tetragonal copper magnesium tin selenide (Cu2MgSnSe4) [I-4] was studied in HSE06 with spin–orbit coupling, where its intrinsic carrier concentration n_i at T = 600 K equals 2.6e+15 per cm³ and its intrinsic carrier concentration n_i at T = 900 K equals 1.2e+17 per cm³.

Holes in HfNBr [Pmmn] was studied in HSE06 with spin–orbit coupling, where its absolute Seebeck coefficient S(T = 900 K) at doping level N = 1e+18 cm⁻³ equals 607 uV/K, its absolute Seebeck coefficient S(T = 900 K) at doping level N = 1e+19 cm⁻³ equals 409 uV/K, its absolute Seebeck coefficient S(T = 900 K) at doping level N = 1e+20 cm⁻³ equals 212 uV/K and its absolute Seebeck coefficient S(T = 900 K) at doping level N = 1e+21 cm⁻³ equals 70 uV/K.

Within DFT-HSE06, rhombohedral PbTe5Zn4 [R-3m] (remark: doubtful: it includes the strain energy of another functional's geometry) is found to have a ΔH_f of -0.3 eV atom⁻¹.

Within DFT-r2SCAN, the (100) face of orthorhombic CuLa [Pnma] (La-terminated, with Cu beneath) is found to have a vacuum work function of 2.4 eV.

Within DFT-r2SCAN, Hf2Co3Ir [R-3m] is found to have a volume per atom of 15 Å³ per atom.

Within DD-RSH-CAM, a missing Se atom in cristobalite-like germanium diselenide [I-42d] is found to have a 300 K emission peak width (FWHM) for capture of a VBM hole by the -1 charge state of 0.40 eV.

Within DFT-r2SCAN, the (010) face of orthorhombic As2SSc3 [Immm] is found to have a surface energy of 0.7 J/m^2.

Ti5Si2Bi [I4/mcm] was studied in DFT-r2SCAN, where its unscreened intraband plasma energy equals 2.39 eV, its minimum Drude plasma frequency over polarization directions equals 2.17 eV, its first (lowest) plasmon energy equals 18.11 eV, its solar-weighted absorptance of an optically thick sample equals 48 %, its visible light transmission (VLT) through a 10 nm film equals 28 % and its hyperbolic window width equals 0.00 eV.